Simulation summary

r2SCAN run on rhombohedral magnesium scandium chromium sulfide Mg2ScCr3S8 (space group R-3m) finished: net magnetic moment = 0.00 μB per formula unit
r2SCAN run on trigonal hafnium niobium carbide HfNbC (space group P3m1) (remark: the magnetic order is undecided) finished: net magnetic moment = 0.57 μB/formula unit
r2SCAN run on Ti3SnB4 (space group P-6m2) finished: magnetic moment per formula unit = 0.00 μB
PBE run on hexagonal scandium platinum phosphide ScPtP (space group P63mc) finished: total magnetic moment per formula unit = 0.00 μB
r2SCAN run on tetragonal Y-Ga compound Y4Ga3 (space group P4/mmm) finished: total spin moment per formula unit = 0.00 μB
r²SCAN+U run on monoclinic ZnMn2(PO4)2·H2O (space group P21/c) finished: magnetic moment per formula unit = 0.00 μB
r2SCAN run on tetragonal Co-Zn compound Co4Zn (space group I4/m) finished: magnetic moment per formula unit = 6.94 μB
r2SCAN run on orthorhombic thorium digermanide (space group Cmmm) finished: magnetic moment = 0.00 μB per formula unit
r2SCAN run on Co2PtNi2 (space group R-3m) (remark: another spin order may be lower) finished: net magnetic moment = 5.66 μB/formula unit
r2SCAN run on hexagonal strontium copper phosphide SrCuP (space group P63/mmc) finished: total spin moment per formula unit = 0.00 μB
HISS run on FeIr2Rh (space group I-4m2) (remark: other calculations of this phase find no net moment) finished: magnetic moment = 3.96 μB per formula unit
r2SCAN run on Ag5Cl5F2 (space group C2/m) finished: net moment per formula unit = 0.00 μB
r2SCAN run on KTl (space group P-62m) finished: total spin moment = 0.00 μB per formula unit
r2SCAN run on TiCrP (space group P-62m) finished: total magnetic moment = 0.28 μB per formula unit
PBE run on anti-Ruddlesden–Popper Ca4As2O finished: net magnetic moment = 0.00 μB per formula unit
WC run on cubic potassium rhenium fluoride KReF6 (space group Fm-3m) (remark: another spin order may be lower) finished: magnetic moment per formula unit = 2.0 μB
HSE06 run on Ba2ZnS3 (space group Pnma) finished: magnetic moment = 0.00 μB per formula unit
optB86b-vdW run on orthorhombic iron cobalt boride Fe3CoB2 (space group Fmm2) finished: net magnetic moment = 6.30 μB/formula unit
PBEsol run on tetragonal manganese iron copper telluride MnFeCu2Te4 (space group P-42m) (remark: not the ground state) finished: magnetic moment = 5.11 μB per formula unit
PBEsol run on orthorhombic indium aluminum nitride InAl2N3 (space group Cmc21) finished: magnetic moment = 0.00 μB per formula unit
r²SCAN+D4 run on SiH2Cl2 (space group Cmcm) finished: magnetic moment = 0.00 μB/formula unit
r²SCAN+rVV10 run on monoclinic PaBrCl3 (space group C2/m) finished: magnetic moment per formula unit = 0.00 μB
HSE06 run on tetragonal calcium manganese arsenide CaMn2As2 (space group P4/nmm) (remark: not the ground state) finished: net magnetic moment = 8.76 μB/formula unit
vdW-DF2 run on VFe2Ni2 (space group C2/m) (remark: not the ground state; doubtful) finished: magnetic moment = 2.95 μB per formula unit